| Compound | Symmetry | Theory | CIE L* | CIELAB a* | b* (CIELAB color) | C* |
|---|---|---|---|---|---|---|
| cubic Ni3ZnN | Pm-3m | r2SCAN meta-GGA | 68 | 6 | 9 | 11 |
| orthorhombic La3Tl2Sn5 | Cmmm | r2SCAN meta-GGA | 82 | 1 | 3 | 4 |
| cubic Rh4BiSb12 | Im-3 | r2SCAN meta-GGA | 79 | -1 | -3 | 3 |
| orthorhombic Pd8AgBi2 | Immm | r2SCAN meta-GGA | 83 | 1 | 4 | 4 |
| Cu6ZnSn | P-6m2 | r2SCAN meta-GGA | 82 | 8 | 8 | 11 |
| hexagonal Y3PtIn3Sn2 | P-62m | r2SCAN meta-GGA | 78 | -1 | 1 | 1 |
| monoclinic MgAu7Ga2Bi2 | C2/m | r2SCAN meta-GGA | 91 | -1 | 4 | 4 |
| rock salt praseodymium bismuthide | - | r²SCAN+rVV10 | 69 | 0.00 | -1 | 1 |
| cubic Pr21Fe8C12Bi7 | Fm-3m | r2SCAN meta-GGA | 69 | 1 | -5 | 5 |
| tetragonal Ag3TiS4 | I-42m | r2SCAN meta-GGA | 58 | -2 | -5 | 5 |
| tetragonal WFe2Pt | I-4m2 | r2SCAN meta-GGA | 79 | 1 | -2 | 2 |
| orthorhombic ZrIrAl | Pnma | r2SCAN meta-GGA | 76 | 1 | 0.00 | 1 |